Within PBEsol+DMFT at 600 K with a fixed double counting, paramagnetic, Ru2FeSn in Fm-3m is found to have a paramagnetic DMFT band gap of 0.0 eV, a largest DMFT instantaneous local moment m_inst along the spin quantisation axis of 2.99 μ_B and a max. long-lived local moment m_z (DMFT, PM phase) of 2.83 μ_B.
CoNi5 in P-62m (double counting: fixed, bands: r2scan, kelvin: 600) was studied in r2SCAN+DMFT at 600 K with a fixed double counting, paramagnetic, where its paramagnetic DMFT band gap equals 0.0 eV, its max. long-lived local moment m_z (DMFT, PM phase) equals 1.13 μ_B and its largest DMFT instantaneous local moment m_inst along the spin quantisation axis equals 1.69 μ_B.
Within PBEsol+DMFT at 600 K with a fixed double counting, paramagnetic, Ti5Co2AgC5 in Pmma (double counting: fixed, bands: pbesol, kelvin: 600) is found to have a paramagnetic DMFT band gap of 0.0 eV, a m*/m_band (DMFT) of 2.01, a Sommerfeld coefficient γ per formula unit from DMFT of 50.3 mJ/(mol K²), a max. long-lived local moment m_z (DMFT, PM phase) of 0.77 μ_B and a largest DMFT instantaneous local moment m_inst along the spin quantisation axis of 1.57 μ_B.
Within r2SCAN+DMFT at 600 K, paramagnetic, In2Ir2O7 in Fd-3m (double counting: following, kelvin: 600) is found to have a paramagnetic DMFT band gap of 0.0 eV.
Mn2SiC in P63/mmc (j: 0.48, double counting: fixed, bands: pbesol, kelvin: 600) was studied in PBEsol+DMFT at 600 K with J = 0.48 eV and a fixed double counting, paramagnetic, where its paramagnetic DMFT band gap equals 0.0 eV, its m*/m_band (DMFT) equals 1.80, its Sommerfeld coefficient γ per formula unit from DMFT equals 39.2 mJ/(mol K²), its max. long-lived local moment m_z (DMFT, PM phase) equals 0.72 μ_B and its largest DMFT instantaneous local moment m_inst along the spin quantisation axis equals 1.91 μ_B.
ScCoSi in Pnma was studied in PBEsol+DMFT at 600 K with a fixed double counting, paramagnetic, where its paramagnetic DMFT band gap equals 0.0 eV, its m*/m_band (DMFT) equals 1.19, its Sommerfeld coefficient γ per formula unit from DMFT equals 4.5 mJ/(mol K²), its instantaneous local moment from dynamical mean-field theory equals 1.4 μ_B and its long-time μ_loc (DMFT) equals 0.12 μ_B.
Ba3Nb2Mo2O12 in I-42d (double counting: following, bands: r2scan, kelvin: 600) was studied in r2SCAN+DMFT at 600 K, paramagnetic, where its paramagnetic DMFT band gap equals 0.0 eV, its m*/m_band (DMFT) equals 1.40, its Sommerfeld coefficient γ per formula unit from DMFT equals 18.4 mJ/(mol K²), its max. long-lived local moment m_z (DMFT, PM phase) equals 0.40 μ_B and its largest DMFT instantaneous local moment m_inst along the spin quantisation axis equals 1.74 μ_B.
Within PBEsol+DMFT at 600 K with a fixed double counting, paramagnetic, MnGaSi in P4/nmm (double counting: fixed, bands: pbesol, kelvin: 600) is found to have a paramagnetic DMFT band gap of 0.3 eV, a max. long-lived local moment m_z (DMFT, PM phase) of 0.11 μ_B and a largest DMFT instantaneous local moment m_inst along the spin quantisation axis of 1.79 μ_B.
Fe3Ga3Ge4 in Im-3m (double counting: fixed, bands: pbesol, kelvin: 600) was studied in PBEsol+DMFT at 600 K with a fixed double counting, paramagnetic, where its paramagnetic DMFT band gap equals 0.0 eV, its max. long-lived local moment m_z (DMFT, PM phase) equals 0.52 μ_B and its largest DMFT instantaneous local moment m_inst along the spin quantisation axis equals 1.78 μ_B.
Within r2SCAN+DMFT at 600 K with a fixed double counting, paramagnetic, ErNiGeSi2 in Cmmm (remark: 4f levels left out; 4f moments left out) is found to have a paramagnetic DMFT band gap of 0.0 eV, a m*/m_band (DMFT) of 1.04, a Sommerfeld coefficient γ per formula unit from DMFT of 2.7 mJ/(mol K²), a largest DMFT instantaneous local moment m_inst along the spin quantisation axis of 0.94 μ_B and a max. long-lived local moment m_z (DMFT, PM phase) of 0.03 μ_B.
Within r2SCAN+DMFT at 600 K with a fixed double counting, paramagnetic, MgCoZn in Imma is found to have a paramagnetic DMFT band gap of 0.0 eV and a max. long-lived local moment m_z (DMFT, PM phase) of 0.60 μ_B.
Hf2VRu3 in P-3m1 (double counting: fixed, bands: r2scan, kelvin: 600) was studied in r2SCAN+DMFT at 600 K with a fixed double counting, paramagnetic, where its paramagnetic DMFT band gap equals 0.0 eV, its max. long-lived local moment m_z (DMFT, PM phase) equals 0.79 μ_B and its largest DMFT instantaneous local moment m_inst along the spin quantisation axis equals 2.00 μ_B.